DFT results

Task: estimate the PBE0 result for MnP-type NiSi in Pnma.
Answer: unit cell volume (Z = 4) 94.08 Å³

Task: estimate the r²SCAN result for trigonal AlInCu2O4 in P-3m1, No. 164.
Answer: unit-cell volume 94.02 Å³ and number of formula units Z 1

Task: estimate the LDA result for orthorhombic Mo2TiNb in Cmmm, No. 65.
Answer: conventional cell volume (Z = 2) 123.5 Å³

Q: What does HSE06 give for rhombohedral CuLaSeTe in R-3m, No. 166?
A: The cell volume (hexagonal axes) is 663.2 Å³ and the number of formula units Z is 6.

Task: estimate the r²SCAN result for hexagonal Pb6PrNa in P63/mmc, No. 194.
Answer: unit cell volume 475.0 Å³, number of atoms in the cell 16 and volume per atom 29.69 Å³

Task: estimate the SevenNet-l3i5 (machine-learned potential) result for hexagonal GaAu2Mg in P63/mmc, No. 194.
Answer: conventional cell volume 151.0 Å³ and number of atoms in the cell 8

Q: What does r2SCAN+D3(BJ) give for Li2HfI6 in P-31m?
A: The unit cell volume (Z = 1) is 307.3 Å³ and the volume per atom is 34.15 Å³.

Task: estimate the r²SCAN result for tetragonal ZrYAs in I4/mmm, No. 139.
Answer: unit cell volume (12 atoms) 265.4 Å³

Task: estimate the HISS result for orthorhombic AlCuPt2 in Pmmm, No. 47.
Answer: unit cell volume 54.60 Å³, number of atoms in the cell 4 and volume per atom 13.65 Å³

Q: What does r²SCAN give for trigonal Ni11O10 in P-3m1, No. 164?
A: The cell volume (21 atoms) is 193.0 Å³ and the volume per atom is 9.190 Å³.

Q: What does r²SCAN give for tetragonal calcium nitride fluoride in I41/amd, No. 141?
A: The volume of the unit cell (16 atoms) is 244.6 Å³.

Task: estimate the r²SCAN result for rhombohedral W3Y2Ba6O18 in R-3m, No. 166.
Answer: cell volume V (hexagonal axes) 1291 Å³, number of atoms in the cell 87 and volume per atom 14.84 Å³

Q: What does r2SCAN+rVV10 give for RbTlBi2S4 in R-3m?
A: The cell volume (hexagonal axes, Z = 3) is 661.0 Å³.

Q: What does MACE-MPA-0 (machine-learned potential) give for trigonal Al6PtCoNb4 in P-3m1, No. 164?
A: The unit cell volume is 186.2 Å³ and the number of atoms in the cell is 12.

Q: What does r2SCANh give for monoclinic Rb4BiInI10O30 in C2, No. 5?
A: The unit cell volume is 1570 Å³ and the number of formula units Z is 2.

Task: estimate the LDA result for B35 iron germanide.
Answer: volume of the conventional unit cell 80.46 Å³ and number of formula units Z 3